At the the study of a defect (r2SCAN, against HSE06's band edges) level, an antimony vacancy in Ca3SbBO3 (P63/mmc) shows a defect formation energy at mid-gap under the most favorable growth conditions of 2.95 eV.

According to the study of a defect (r2SCAN+rVV10, against HSE06's band edges), hydrogen at an interstitial site in TeSe2 (C2) has a defect formation energy at mid-gap under the most favorable growth conditions of 1.55 eV.

At the the study of a defect (r2SCAN, against HSE06's band edges) level, hydrogen at an interstitial site in BeGeSi2As2 (Cmc21) shows a defect formation energy at mid-gap under the most favorable growth conditions of 1.69 eV.

At the the study of a defect (r2SCAN+rVV10, against HSE06's band edges) level, boron at the carbon position in AgC6F5 (P-1) shows a defect formation energy at mid-gap under the most favorable growth conditions of 4.03 eV.

At the the study of a defect (r2SCAN+rVV10, against HSE06's band edges) level, lead at the bismuth position in Bi4Sb3Br21 (R3) shows a defect formation energy at mid-gap under the most favorable growth conditions of 0.02 eV.

According to the study of a defect (r2SCAN+rVV10, against HSE06's band edges, with one trapped carrier's self-interaction removed), lithium at the zinc position in Zn3(OH)2S2 (Fdd2) has a defect formation energy at mid-gap under the most favorable growth conditions of 1.07 eV.

At the the study of a defect (r2SCAN+rVV10, against HSE06's band edges, with one trapped carrier's self-interaction removed) level, nitrogen at the selenium position in ZnInAl2AsSe4 (P1) shows a defect formation energy at mid-gap under the most favorable growth conditions of 2.22 eV.

According to the study of a defect (r2SCAN, against HSE06's band edges), Pd on Ag's site in Ag2GeSeS2 (Cmc21) has a defect formation energy at mid-gap under the most favorable growth conditions of 1.07 eV.